Compound	Space group	Theory	Mass per unit volume [g/cm3]	Energy relative to competing phases [meV/atom]	Cohesive energy [eV per atom]
rhombohedral BiS3Sc	R3c	r²SCAN	4.84	38	4.31